At the MACE-MPA-0 (machine-learned potential) level, Ba<sub>2</sub>AlSbO<sub>6</sub> (P4/mmm) shows a volume of the conventional unit cell of 133.7 Å³ and a number of formula units Z of 1.
At the r2SCAN level, wurtzite cadmium monosulfide shows a volume of the conventional unit cell (4 atoms) of 102.1 Å³.
According to LDA, MgPd<sub>2</sub>Cu (Fm-3m) has a volume of the conventional unit cell (Z = 4) of 216.1 Å³.
According to r2SCAN, HfZrGe (P4/mbm) has a volume of the conventional unit cell of 235.3 Å³ and a number of atoms in the cell of 12.
According to PET-OMAD-S (machine-learned potential), Y<sub>2</sub>ScRh<sub>3</sub>Ni<sub>3</sub>In<sub>3</sub> (Imm2) has a volume of the conventional unit cell (Z = 2) of 398.8 Å³.
According to r2SCAN, SrCoN (Cmcm) has a volume of the conventional unit cell of 224.6 Å³ and a number of atoms in the cell of 12.
According to r2SCAN+U, RbPb<sub>2</sub>NpCl<sub>8</sub> (P2/m) has a volume of the conventional unit cell (Z = 1) of 406.8 Å³.
At the LDA level, PbSi5C5Sn (P3m1) shows a volume of the conventional unit cell of 158.3 Å³ and a number of formula units Z of 1.
According to PBEsol, Zn3SSe2 (P3m1) has a volume of the conventional unit cell (Z = 2) of 255.6 Å³.
At the PBE+D3(BJ) level, Bi3InS3Se3 (R3m) shows a volume of the conventional unit cell (hexagonal axes) of 780.3 Å³ and a number of formula units Z of 3.
At the MACE-MPA-0 (machine-learned potential) level, NiCuAl<sub>2</sub> (P4/mmm) shows a volume of the conventional unit cell of 49.95 Å³ and a number of formula units Z of 1.
According to LDA, Cs<sub>4</sub>KNaAt<sub>6</sub> (C2/m) has a volume of the conventional unit cell of 1186 Å³ and a number of atoms in the cell of 24.
At the HSE06 level, In<sub>5</sub>GaAs<sub>2</sub>Bi<sub>4</sub> (C2) shows a volume of the conventional unit cell of 807.9 Å³, a number of formula units Z of 2 and a volume per atom of 33.66 Å³.
According to r2SCAN, Na<sub>8</sub>CaPd (Cmcm) has a volume of the conventional unit cell of 1385 Å³ and a number of formula units Z of 4.
According to HSE06, CaAg5Mg (I-4m2) has a volume of the conventional unit cell of 285.3 Å³ and a number of formula units Z of 2.
At the r2SCANh level, Cu2NiSiO5 (C2/m) shows a volume of the conventional unit cell of 401.4 Å³ and a number of atoms in the cell of 36.
According to PBEsol, GeRhF<sub>6</sub> (R-3) has a volume of the conventional unit cell (hexagonal axes) of 300.4 Å³, a number of formula units Z of 3 and a volume per atom of 12.52 Å³.
According to r2SCAN, Y<sub>3</sub>PtAg<sub>2</sub> (P4/mmm) has a volume of the conventional unit cell of 137.5 Å³ and a number of formula units Z of 1.
According to PBEsol, Ca3SnH2 (Cmcm) has a volume of the conventional unit cell of 510.9 Å³ and a number of atoms in the cell of 24.
According to PBEsol, PbSi3CGe3 (Amm2) has a volume of the conventional unit cell of 300.1 Å³ and a number of atoms in the cell of 16.
At the r2SCAN level, gallium monoarsenide shows a volume of the conventional unit cell (Z = 4) of 183.2 Å³.
According to r2SCAN+rVV10, Sn<sub>2</sub>As<sub>2</sub>Te<sub>5</sub> (P-3m1) has a volume of the conventional unit cell (Z = 1) of 266.3 Å³ and a volume per atom of 29.59 Å³.
According to r2SCAN, ordered InP<sub>0.5</sub>As<sub>0.5</sub> (P4/mmm) has a volume of the conventional unit cell (4 atoms) of 87.47 Å³.
At the MACE-MPA-0 (machine-learned potential) level, ordered Hf<sub>0.25</sub>Zr<sub>0.75</sub>O<sub>2</sub> (C222) shows a volume of the conventional unit cell (24 atoms) of 355.6 Å³.
At the r2SCAN level, Ti<sub>4</sub>RhIr (P4/mmm) shows a volume of the conventional unit cell (6 atoms) of 91.32 Å³ and a volume per atom of 15.22 Å³.
According to PET-MAD-S 1.6 (machine-learned potential), ZnHg4Te5 (R3m) has a volume of the conventional unit cell (hexagonal axes) of 1023 Å³, a number of formula units Z of 3 and a volume per atom of 34.09 Å³.
According to r2SCAN, x-Ca2SiO4 (P21/c) has a volume of the conventional unit cell of 794.1 Å³, a number of formula units Z of 8 and a volume per atom of 14.18 Å³.
At the PBEsol level, NbVO<sub>5</sub> (Cm) shows a volume of the conventional unit cell of 181.6 Å³, a number of formula units Z of 2 and a volume per atom of 12.97 Å³.
At the PBE level, NaTiO3 (P4mm) shows a volume of the conventional unit cell (Z = 1) of 68.24 Å³.
According to PBEsol, BiTeS (C2/m) has a volume of the conventional unit cell of 354.0 Å³ and a number of atoms in the cell of 12.
At the PBE+D3(BJ) level, CuAu-I Ga<sub>0.5</sub>Al<sub>0.5</sub>As shows a volume of the conventional unit cell of 91.98 Å³ and a number of atoms in the cell of 4.
According to rVV10, Ni<sub>2</sub>HfGe<sub>2</sub> (I4/mmm) has a volume of the conventional unit cell of 152.5 Å³ and a number of atoms in the cell of 10.